DFT results

Crystal & Space group & System & Theory & Surface energy σ [J m⁻²] \\
\hline
Ba3SrO4 & Pm-3m & (110) surface & r2SCAN & 0.62 \\
TaLa$_6$O$_{12}$(21$\bar{3}$4) slab & R$\bar{3}$, no. 148 & terminated by 2 O over La$_6$TaO$_8$ & r2SCAN & 0.84 \\